DFT results

compound & space group & case & functional & remark & result \\
\hline
Pr$_4$O$_8$PCl & Pmn2$_1$, #31 & - & DFT (r2SCAN) & - & mean onsite force constant of the praseodymium atoms 225 N/m; mean onsite force constant of the phosphorus atoms 992 N/m; mean onsite force constant of the oxygen atoms 241 N/m; mean onsite force constant of the chlorine atoms 30 N/m \\
C$_8$H$_8$BrNO$_2$ & P2$_1$, #4 & - & r²SCAN+rVV10 & - & B/G 2.33; longitudinal sound velocity v$_L$ 3.22 km/s; S-wave velocity V$_S$ 1.68 km/s; Debye velocity 1.88 km/s; Debye temperature (Θ$_D$) 259 K; minimum lattice thermal conductivity κ$_{min}$ 0.78 W/(m K) \\
TiBa$_3$S$_5$ & I4/mcm, #140 & native Ti interstitial (Ti$_{i}$) & r²SCAN+rVV10 with HSE06 band edges & further charges may be stable & emission linewidth at room temperature for hole capture by the +1 charge state 0.36 eV \\
Ga$_3$La$_5$Ba & P2$_1$/m, #11 & - & DFT (r2SCAN) & - & mass density 5.97 g/cm3; energy relative to competing phases 23 meV/atom; cohesion energy 3.83 eV atom⁻¹; N(E$_F$) 0.57 per eV per atom \\
Ag2Cr2RhS6 & C2/m & - & DFT (r2SCAN) & - & elastic stiffness C11 98.8 GPa; elastic stiffness C12 40.0 GPa; elastic stiffness C13 39.2 GPa; elastic stiffness C22 102 GPa; elastic stiffness C23 31.5 GPa; elastic stiffness C33 164 GPa \\
C$_7$H$_6$O$_3$S & P2$_1$/c, #14 & - & r²SCAN+rVV10 & - & E$_{hull}$ 315 meV/atom; cohesion energy 4.93 eV atom⁻¹; mass density 1.71 g/cm3 \\
La2IrPd3Al4 & P-4m2 & - & DFT (r2SCAN) & - & occupation n_4d per Pd atom 9.3; palladium 4d band centre (filled states only, Fermi level at zero) -3.78 eV; occupation n_3p per Al atom 2.0; aluminum 3p band centre (filled states only, Fermi level at zero) -2.86 eV \\
Be$_7$SiN$_6$ & P4$_2$/nnm, #134 & - & DFT (r2SCAN) & - & modulus of rigidity (G) 194 GPa; elastic modulus 450 GPa \\